Computed values

OsCu72Si23 [P-6m2] by r²SCAN -> conventional cell volume 1120 Å³, number of formula units Z 1
Y5Ge2O12 [C2/m] by PBEsol -> unit cell volume 475.2 Å³, number of formula units Z 2, volume per atom 12.50 Å³
ZrTaAg8 intermetallic [Cmmm] by r²SCAN -> cell volume V 355.0 Å³, number of formula units Z 2
Zr2V3Mo intermetallic [R-3m] by r²SCAN -> volume of the conventional unit cell (hexagonal axes) 306.0 Å³, number of atoms in the cell 18